AgPtPuO6 (silver platinum plutonium oxide) (P-31c, No. 163)
functional: DFT-r2SCAN
silver electric field gradient (Vzz): -3.16 ×10²¹ V/m²
η of the EFG at Ag: 0.02
oxygen electric field gradient (Vzz): 9.58 ×10²¹ V/m²
η of the EFG at O: 0.93
absolute value of the nuclear quadrupole coupling constant of oxygen: 5.93 MHz
highest-frequency O NQR line: 1.58 MHz

Sc10Ge3Si3 (P-62m, No. 189)
functional: DFT-r2SCAN
germanium electric field gradient (Vzz): 8.49 ×10²¹ V/m²
η of the EFG at Ge: 0.04
absolute value of the nuclear quadrupole coupling constant of germanium: 40.2 MHz
highest-frequency Ge NQR line: 6.70 MHz
silicon electric field gradient (Vzz): 3.14 ×10²¹ V/m²
η of the EFG at Si: 0.09